At the r²SCAN+rVV10 level, Rb₂SeS₂ (space group Cmc2₁) shows a calculated energy gap of 1.35 eV. According to DFT-PBEsol, intermetallic NbVNi₆ (space group P6̄m2) has a calculated energy gap of 0.00 eV. According to rVV10, Ti2TaMo3 (space group Pm) has a calculated energy gap of 0.00 eV. According to DFT (r2SCAN), Sc11Mg9Co4 (space group Cmmm) has a calculated energy gap of 0.00 eV. According to hybrid DFT (HSE06), K₄LaCe₃S₈ (potassium lanthanum cerium sulfide) (space group R3̄m) has a calculated energy gap of 2.99 eV. According to hybrid DFT (HSE06), Sb(CH₃)(N₃)₂ (space group P1̄) has a calculated energy gap of 3.67 eV. According to hybrid DFT (HSE06), intermetallic UHg₂ (space group P6/mmm) (+3.6% (0001) biaxial strain) has a calculated energy gap of 0.00 eV. At the DD-r²SCANH level, PbNi2Br6 (space group P-31m) shows a calculated energy gap of 3.09 eV. At the hybrid DFT (HSE06) level, Ga₂PBi (space group I4̄2d) shows a calculated energy gap of 0.42 eV. At the DD-r²SCANH with spin-orbit coupling level, ordered AgGa₀.₅Al₀.₅O₂ (space group Pc) shows a calculated energy gap of 3.08 eV. At the hybrid DFT (HSE06) level, In6GaBi2 (space group C2/m) shows a calculated energy gap of 0.00 eV. According to r²SCAN+rVV10, Cd₄BeSe₅ (cadmium beryllium selenide) (space group I4̄) has a calculated energy gap of 1.48 eV. According to DFT (r2SCAN), BaPtV₂O₈ (barium platinum vanadium oxide) (space group P3̄) has a calculated energy gap of 2.39 eV. At the HSEsol level, Ba₆Sn₂NCl (space group P2₁/c) shows a calculated energy gap of 0.79 eV. According to hybrid DFT (HSE06), Y₃ScO₆ (yttrium scandium oxide) (space group Ia3̄) has a calculated energy gap of 5.37 eV. At the hybrid DFT (HSE06) level, Rb₃La₂PuS₆ (rubidium lanthanum plutonium sulfide) (space group C2/m) shows a calculated energy gap of 2.63 eV. At the hybrid DFT (HSE06) level, CePuH₄ (cerium plutonium hydride) (space group P4/mmm) shows a calculated energy gap of 0.00 eV. At the DFT (r2SCAN) level, intermetallic BaLa₂Ir (space group R3̄m) shows a calculated energy gap of 0.00 eV. At the DSH level, In₃Al₃Sb₂As₄ (space group P3m1) shows a calculated energy gap of 0.99 eV. According to hybrid DFT (HSE06), C18H12AuS12 (space group P-1) has a calculated energy gap of 0.00 eV. At the hybrid DFT (HSE06) level, CaGa4S7 (space group Pmn21) shows a calculated energy gap of 3.79 eV. At the hybrid DFT (HSE06) level, V₄Si₄O₁₃ (space group P1̄) shows a calculated energy gap of 1.09 eV. According to hybrid DFT (HSE06), Y₂TeSe₂ (space group Pnma) has a calculated energy gap of 0.97 eV. According to hybrid DFT (HSE06), Ag₁₆Cd₇Mn₂Sn₇Te₂₄S₆I₂ (space group Cm) has a calculated energy gap of 0.74 eV.